We ran r2SCAN+rVV10 on AgBaF4 in I4/mcm, No. 140 and found that its spin polarisation of a current along its best direction is 0.0 %, its largest altermagnetic splitting is 0.00 eV, its mean altermagnetic splitting is 0.000 eV and its lead of the best altermagnetic order over the best other is -2.4 meV per magnetic atom.
When GeC (germanium carbide) in R-3m, No. 166 ((0001) plane strained biaxially by -2.4%) is calculated with GLLB-SC, the calculated smallest direct gap is 2.262 eV.
We ran HSE on TlTaCs2Po4 in I-42m, No. 121 and found that its calculated least direct gap is 2.12 eV.
When Ga2Au in Fm-3m, No. 225 is calculated with r²SCAN, the formation energy is -0.25 eV per atom.
When WCd2S4Br2 in Cm, No. 8 is calculated with r2SCAN+rVV10, the net magnetic moment is 0.00 μB per atom.
When MoOCl3 in P21/c is calculated with r2SCAN+rVV10, the density is 3.19 g/cm³, the energy above competing phases is -5 meV/atom and the cohesive energy is 3.98 eV/atom. As measured, MoOCl3 (P21/c) has a density of 3.151 g/cm³ (monoclinic, single crystal, X-ray density, X-ray diffraction).
We ran PBEsol on HSE06 bands+SOC on rock-salt MgSe in Fm-3m (+5.4% shear strain between [110] and [001]) and found that its electron mobility at 300 K (mean over directions) is 143.5 cm²/(V s) and its hole mobility at 300 K (mean over directions) is 48.13 cm²/(V s).
We ran PET-OMat-S (machine-learned potential) on AlGaPSb in Pmm2, No. 25 (-1.2% axial strain in the [010] direction) and found that its energy relative to the unstrained cell is 1.205 meV/atom and its uniaxial stress, positive in tension is -1.234 GPa.